Calculated properties

When EuCo2Si2 [I4/mmm, no. 139] is calculated with DFT (r2SCAN), the bulk modulus is 113 GPa.
We ran r2SCAN+rVV10 on Fr2Ca3I8 [C2/m, no. 12] and found that its energy above hull is 51 meV/atom, its density is 4.03 g/cm³ and its formation energy with spin-orbit coupling is -1.768 eV/atom.
When ordered In0.5Al0.5N [I-42d, no. 122] is calculated with DFT (r2SCAN), the electron Frohlich coupling is 0.475, the electron polaron binding is 40 meV, the electron polaron mass is 0.23 m_e, the hole Frohlich coupling is 1.17, the hole polaron binding is 99 meV and the mean longitudinal polar phonon is 83 meV.
We ran HSE06+SOC on hole transport in Ca2(CN2)F2 [P-3m1, no. 164] (remark: The holes are so heavy that they may hop rather than move in bands, which the calculation assumes) and found that its highest power factor over relaxation time (300 K) is 14 ×10¹⁰ W/(m K² s), its highest power factor over relaxation time (600 K) is 23 ×10¹⁰ W/(m K² s) and its highest power factor over relaxation time (900 K) is 26 ×10¹⁰ W/(m K² s).
When CoGa2Se4 [I-4, no. 82] (at 300 K) is calculated with DFT (r2SCAN), the cubic forces at classical thermal displacements percent of harmonic is 18, the four phonon percent of heat carrying phonons scattering is 7 and the tunnelling percent of conductivity is 1.
We ran r2SCAN+U on orthorhombic perovskite LaCrO3 and found that its mean on site force constant (La) is 179 N/m, its mean on site force constant (Cr) is 370 N/m and its mean on site force constant (O) is 186 N/m.
We ran DFT (r2SCAN) on chalcopyrite BeSiAs2 and found that its strongest Raman line is 518 cm-1, its strongest Raman line percent of area is 28, its strongest Raman line efficiency is 2200 ×10⁻⁹ per cm per sr, its total Raman efficiency is 7800 ×10⁻⁹ per cm per sr and its mean electronic permittivity is 9.64.
When amorphous Si51Ca39B10 oxynitride with 18% N is calculated with r2SCAN+rVV10 (remark: a learned potential made the glass), the electronic dielectric constant is 2.83 and the static dielectric constant is 8.30.
When a hafnium-on-silicon antisite (Hf(Si)) in glassy HfSiO4 (mean over sites) is calculated with hybrid DFT (HSE06) (remark: this method failed its lab check; a learned potential made the glass; the carrier often lies away from the defect), the transition level above valence band (0/-1) is 5.27 eV and the transition level below conduction band (0/-1) is 0.67 eV.
When K2Sn3Te5(100) [C2/m, no. 12] (6.8 Å film) is calculated with DFT-LDA, the surface electron affinity is 3.4 eV.
When Ca7VN6 [Pbcn, no. 60] is calculated with DFT (r2SCAN), the hole mass (along c) is 3.4 m_e and the hole mass (along a) is 4.6 m_e.
We ran DFT (r2SCAN) on WRuIr6 [P4/mmm, no. 123] and found that its mean interband ε2 from 800 to 2500 nm is 75.